Computed values

crystal; symmetry; theory; result
CePtGa₃; I4mm; r²SCAN; "average Bader volume of Ce 21.5 Å^3; average Bader volume of Pt 25.3 Å^3; average Bader volume of Ga 17.1 Å^3"
TbSb2; Cmce; r2SCAN+rVV10; "average Bader volume of Tb 18.4 Å^3; average Bader volume of Sb 32.0 Å^3"
La₂Pd₁₂Sb₇; P-3; r²SCAN; "average Bader volume of La 22.8 Å^3; average Bader volume of Pd 18.9 Å^3; average Bader volume of Sb 20.8 Å^3"
NaLiPaBr₆; P-31c; r2SCAN+rVV10; "average Bader volume of Na 9.8 Å^3; average Bader volume of Li 3.9 Å^3; average Bader volume of Pa 20.7 Å^3; average Bader volume of Br 39.7 Å^3"
Y3Mo2N6; I4/mmm; r²SCAN; "average Bader volume of Y 13.3 Å^3; average Bader volume of Mo 11.3 Å^3; average Bader volume of N 13.5 Å^3"
La₂Pt₄GaAs₃; P-4m2; r²SCAN; "average Bader volume of La 21.1 Å^3; average Bader volume of Pt 21.9 Å^3; average Bader volume of Ga 14.0 Å^3; average Bader volume of As 17.5 Å^3"
Mg₃InSe₄; P-43m; r2SCAN+rVV10; "average Bader volume of Mg 7.0 Å^3; average Bader volume of In 26.6 Å^3; average Bader volume of Se 43.9 Å^3"
KBiGeTe₃; P3m1; r2SCAN+rVV10; "average Bader volume of K 22.6 Å^3; average Bader volume of Bi 26.3 Å^3; average Bader volume of Ge 21.3 Å^3; average Bader volume of Te 42.6 Å^3"